Computed values

- tetragonal KBaSeBr in P4/mmm, No. 123: PET-OMAD-S (machine-learned potential) lowest optical phonon at the zone centre (negative if imaginary) 43.32 cm⁻¹, mean lattice thermal conductivity at 300 K 2.991 W/(m K), lattice thermal conductivity across the c axis at 300 K 3.216 W/(m K), lattice thermal conductivity along the c axis at 300 K 2.542 W/(m K), mean lattice thermal conductivity at 300 K with a single isotope of each element 3.016 W/(m K)
- rhombohedral WAl5 in R32, No. 155, uniaxial [1-100] strain of +2.4%: PET-MAD-S 1.6 (machine-learned potential) lowest optical phonon at the zone centre (negative if imaginary) 145.6 cm⁻¹
- hexagonal Y3PdNiCuAl3 in P-6, No. 174: DFT-HSE06 lowest optical phonon at the zone centre (negative if imaginary) 103.6 cm⁻¹
- tetragonal AgIn2BiS2 in I-4m2, No. 119: PET-MAD-S 1.6 (machine-learned potential) (remark: metallic, and in good metals electrons carry most of the heat; the lattice part leaves out scattering by electrons, so may be too high) lowest optical phonon at the zone centre (negative if imaginary) 29.22 cm⁻¹, mean lattice thermal conductivity at 300 K 0.704 W/(m K), lattice thermal conductivity across the c axis at 300 K 0.861 W/(m K), mean lattice thermal conductivity at 300 K with a single isotope of each element 0.705 W/(m K)
- rhombohedral CdHgSeTe in R3m, No. 160, under biaxial strain of +3% in the (0001) plane: Stillinger-Weber (force field) lowest optical phonon at the zone centre (negative if imaginary) 32.78 cm⁻¹
- monoclinic KCuH2 in C2/m, No. 12, uniaxial [001] strain of +3%: DFT-r2SCAN lowest optical phonon at the zone centre (negative if imaginary) 62.88 cm⁻¹, mean electronic relative permittivity 4.062, long-wavelength refractive index (mean over directions) 2.016
- triclinic scandium dioxide (ScO2) in P-1, No. 2: DFT-PBEsol lowest optical phonon at the zone centre (negative if imaginary) 91.65 cm⁻¹
- trigonal Co2Cd2Ge in P-3m1, No. 164: SevenNet-0 (machine-learned potential) lowest optical phonon at the zone centre (negative if imaginary) 84.65 cm⁻¹